Sn2CoZr3 in No. 62; r²SCAN; theoretical band gap with spin-orbit coupling: 0.00 eV
alpha-bismuth triborate in No. 5; HSE06; theoretical least direct gap: 5.85 eV
AgMg11La in No. 12, (110) facet, top layer Mg, then LaMg4; r²SCAN; work function: 3.56 eV
Si2Ge3C in No. 44, under an applied pressure of 10 GPa; MS-B86bl (remark: doubtful: the cell isn't fully relaxed); volume: 16.5 Å³/atom
Cu2CaCs2Cl6 in No. 12; r2SCAN+rVV10; quadrupole coupling size (Ca): 0.479 MHz; highest NQR line (Ca): 0.097 MHz; field gradient Vzz (Cu): 12.3 ×10²¹ V/m²; field gradient's asymmetry (Cu): 0.01; quadrupole coupling size (Cu): 65.2 MHz; highest NQR line (Cu): 32.6 MHz
Y2MgCu4Ga3 in P-4m2; r²SCAN; shear modulus: 28.1 GPa; Young's modulus: 76.6 GPa; Poisson ratio: 0.36; density: 6.35 g/cm³; hydrostatic bulk modulus: 91.9 GPa; universal anisotropy index: 0.69
Nb3Hf2Ge4 in No. 62; r²SCAN; states at the Fermi level per eV per atom of its element (Hf 5d): 0.46; states at the Fermi level per eV per atom of its element (Nb 4d): 0.69; states at the Fermi level per eV per atom of its element (Ge 4s): 0.008; states at the Fermi level per eV per atom of its element (Ge 4p): 0.11
HgCuRbCl4 in No. 11; r2SCAN+rVV10; mean Bader basin volume (Rb): 28.1 Å³; mean Bader basin volume (Cu): 11.8 Å³; mean Bader basin volume (Hg): 21.5 Å³; mean Bader basin volume (Cl): 28.7 Å³
Cu2ZnSiSe4 in Pmn21, at 300 K; r²SCAN; lattice thermal conductivity: 4.9 W/(m K); isotopically pure lattice thermal conductivity: 4.9 W/(m K); lattice thermal conductivity in 100 nm grains: 2.1 W/(m K); lattice thermal diffusivity: 2.7 mm²/s; isochoric heat capacity: 1.82 MJ/(m³ K); heat capacity weighted anharmonic linewidth percent of frequency: 2.1
Ga2Ni4Y2La in No. 12; r²SCAN; interband ε2 (0.5 eV): 76; interband ε2 (0.75 eV): 46; interband ε2 (1 eV): 33; interband ε2 (1.25 eV): 27; interband ε2 (1.5 eV): 21; interband ε2 (2 eV): 18
BaTmPuO6 in P-31c; r²SCAN; nearest neighbours (Pu–O): 2.00 Å; nearest neighbours (Tm–O): 2.22 Å; nearest neighbours (Ba–O): 2.71 Å
N2H7VO5P in No. 4, (10-1) facet, top layer HO, then N; r2SCAN+U+rVV10; moment within spheres of topmost atoms (V): 0.71 μB